DFT results

With GGA-PBEsol, we obtain for La2Cr4Si3GeC2 (I4mm) a cell volume of 342.8 Å³ and a number of atoms in the cell of 24.